Fm-3m Ca(110) on Pnma Ca3SiO(100) by r2SCAN+rVV10 => shortest distance across the interface 2.33 angstrom, dipole potential step across the interface 1.33 eV
CsRbSe₃Sn (C2/m) by r2SCAN+rVV10 => magnitude of C_Q(Rb) 5.10 MHz, maximum rubidium nuclear quadrupole resonance (NQR) frequency 2.85 MHz, Sn-site V_zz -12.9 ×10²¹ V/m², electric field gradient asymmetry η at the tin nucleus 0.82